orthorhombic LaIrSb2 (space group Cmmm, #65)
functional: r2SCAN+rVV10
reflectance (λ = 450 nm): 45 %
reflectance (λ = 550 nm): 46 %
reflectance (λ = 633 nm): 49 %
reflectance (λ = 650 nm): 49 %

Sc3Hf5As8 (space group R-3m)
functional: r2SCAN
reflectance (λ = 450 nm): 38 %
reflectance (λ = 550 nm): 35 %
reflectance (λ = 633 nm): 33 %
reflectance (λ = 650 nm): 33 %

Ca2Ag4ZnGa3 (space group P-4m2)
functional: r2SCAN
reflectance (λ = 450 nm): 72 %
reflectance (λ = 550 nm): 78 %
reflectance (λ = 633 nm): 82 %
reflectance (λ = 650 nm): 83 %

hexagonal V2IrC (space group P63/mmc, #194)
functional: r2SCAN
reflectance (λ = 450 nm): 62 %
reflectance (λ = 550 nm): 68 %
reflectance (λ = 633 nm): 69 %
reflectance (λ = 650 nm): 68 %

hexagonal Y2PdSi3 (space group P6/mmm, #191)
functional: r2SCAN
reflectance (λ = 450 nm): 45 %
reflectance (λ = 550 nm): 52 %
reflectance (λ = 633 nm): 52 %
reflectance (λ = 650 nm): 52 %

Sr3LaB24 (space group Cmmm)
functional: r2SCAN
reflectance (λ = 450 nm): 30 %
reflectance (λ = 550 nm): 27 %
reflectance (λ = 633 nm): 22 %
reflectance (λ = 650 nm): 21 %

cubic SrRuZn3 (space group Pm-3m, #221)
functional: r2SCAN
reflectance (λ = 450 nm): 44 %
reflectance (λ = 550 nm): 29 %
reflectance (λ = 633 nm): 20 %
reflectance (λ = 650 nm): 21 %

orthorhombic Sr2Au3Zn (space group Fmmm, #69)
functional: r2SCAN
reflectance (λ = 450 nm): 50 %
reflectance (λ = 550 nm): 52 %
reflectance (λ = 633 nm): 48 %
reflectance (λ = 650 nm): 49 %